{"compound": "ZnS(110)/TiAl interface", "method": "r2SCAN with HSE06 band edges", "remark": "this method failed a lab check: a barrier's change between two contacts on one III–V crystal; this method failed a lab check: a barrier's change between two nitrides or other such compounds on Si or Ge", "electron barrier [eV]": 0.725, "hole barrier [eV]": 2.63}